PET-OMat-S (machine-learned potential) run on AgIn4AuSn4 [C2, monoclinic] finished: conventional cell volume (20 atoms) = 521.9 Å³
MS2 run on YRu2AlSi [I4mm, tetragonal] finished: volume of the conventional unit cell = 172.0 Å³, number of atoms in the cell = 10
r2SCAN+D3(BJ) run on gamma-H4NBr [P4/nmm] finished: cell volume (Z = 2) = 128.4 Å³, volume per atom = 10.70 Å³
DFT-r2SCAN run on Sr2Pb2Ti3O10 [Imm2, orthorhombic] finished: cell volume V = 444.7 Å³, number of atoms in the cell = 34
DFT-r2SCAN run on NbSi [Cmcm] finished: volume of the conventional unit cell (8 atoms) = 122.7 Å³
r2SCAN+rVV10 run on Li2In2TeS3 [C2, monoclinic] finished: volume of the unit cell = 395.2 Å³, number of formula units Z = 2
PET-OMat-S (machine-learned potential) run on AgNiIn [I4mm] finished: unit cell volume (6 atoms) = 99.50 Å³
DFT-PBEsol run on TaSbV2O10 [Amm2] finished: cell volume (28 atoms) = 428.4 Å³
DFT-PBEsol run on TaB [Pnma, orthorhombic] finished: unit cell volume (8 atoms) = 88.96 Å³
DFT-r2SCAN run on NaCl-type HfC finished: volume of the conventional unit cell (Z = 4) = 99.92 Å³
PBE+D3(BJ) run on BiI [F-43m, cubic] finished: cell volume = 411.0 Å³, number of atoms in the cell = 8, volume per atom = 51.38 Å³
DFT-r2SCAN run on PrPd2Ga [Pnma, orthorhombic] finished: unit cell volume (Z = 4) = 310.6 Å³, volume per atom = 19.41 Å³
DFT-r2SCAN run on K2CdZnF6 [Fm-3m, cubic] finished: cell volume = 600.8 Å³, number of formula units Z = 4
DFT-PBE run on MnFeNi6 [P4/mmm, tetragonal] finished: conventional cell volume = 89.99 Å³, number of formula units Z = 1
DFT-r2SCAN run on Cu4SnPbS4Se2 [Cm, monoclinic] finished: cell volume (24 atoms) = 517.5 Å³
SCAN run on MgPbSe2 [P4/mmm, tetragonal] finished: volume of the unit cell = 101.7 Å³, number of formula units Z = 1, volume per atom = 25.43 Å³
DFT-PBE run on tetragonal La2CoO4 [I4/mmm] finished: volume of the conventional unit cell (14 atoms) = 187.9 Å³, volume per atom = 13.42 Å³
DFT-r2SCAN run on Cr [Im-3m, cubic] (remark: doubtful) finished: unit cell volume = 22.40 Å³, number of atoms in the cell = 2
B3PW91 run on CuMg2AlS4 [I-4] finished: unit cell volume (Z = 2) = 330.8 Å³
MACE-MPA-0 (machine-learned potential) run on Sn4Pb2STe5 [P3m1, trigonal] finished: volume of the unit cell = 389.8 Å³, number of formula units Z = 1, volume per atom = 32.48 Å³
DFT-PBE run on VCoP [Pnma, orthorhombic] finished: cell volume V (Z = 4) = 137.2 Å³
PBE+D3(BJ) run on W2Mo2S7Se [P3m1, trigonal] finished: unit-cell volume (12 atoms) = 211.3 Å³
DFT-PBEsol run on Sc5P4Se [Immm, orthorhombic] finished: unit cell volume (20 atoms) = 368.7 Å³, volume per atom = 18.43 Å³
DFT-PBEsol run on scheelite-type HfGeO4 finished: unit cell volume (24 atoms) = 248.2 Å³
DFT (LDA) run on BePbN2 [P-6m2, hexagonal] finished: volume of the unit cell (4 atoms) = 55.86 Å³
DFT-r2SCAN run on LaC8 [P6/mmm, hexagonal] finished: unit-cell volume (9 atoms) = 101.6 Å³
DFT-r2SCAN run on TiMoAuAl [Pmmm, orthorhombic] finished: unit cell volume (4 atoms) = 62.28 Å³
DFT-r2SCAN run on Dy5AsS5 [C2/m, monoclinic] finished: unit cell volume = 516.3 Å³, number of formula units Z = 2
DFT-r2SCAN run on Sc4CN [P2/m, monoclinic] finished: cell volume V (Z = 1) = 101.8 Å³
DFT-PBE run on B2 HfCo (remark: not the ground state) finished: cell volume V = 31.63 Å³, number of formula units Z = 1, volume per atom = 15.82 Å³
DFT-r2SCAN run on Li2Ge2O5 [C2/m, monoclinic] finished: volume of the conventional unit cell = 340.9 Å³, number of atoms in the cell = 36
DFT-r2SCAN run on La6Rh5 [P-31m] finished: cell volume (Z = 1) = 296.1 Å³